At the r2SCAN+rVV10 level, Ac6Si2O3N6 (P-1) shows a magnetic moment per formula unit of 0.00 μB.
According to r2SCAN+rVV10, sodium azide (Cmce, #64) has a net magnetisation of 0.00 μB per formula unit.
According to r²SCAN, SrCoO2 (P3121) (remark: other calculations of this phase find no net moment) has a total magnetic moment of 3.0 μB per formula unit.
According to r²SCAN, As1 In1 Ni1 Pd4 (P4/mmm, #123) has a magnetic moment per formula unit of 0.00 μB.
According to MGGAC, Se4 Sr2 V1 (I4/mmm, #139) (remark: another spin order may be lower) has a magnetic moment of 1.05 μB per formula unit.
According to GGA-PBEsol, MnNi3Ga2 (P-3m1) (remark: other calculations of this phase find no net moment) has a magnetic moment of 3.85 μB/formula unit.
At the HSE06+D3 level, spinel tricobalt tetraoxide (remark: D3 may have made this false; in its own antiferromagnetic order) shows a net magnetic moment of 0.00 μB per formula unit.
At the r²SCAN level, Bi2 Mn1 Sc3 Zr3 (P-62m, #189) (remark: other calculations of this phase find no net moment) shows a net moment of 1.99 μB/formula unit.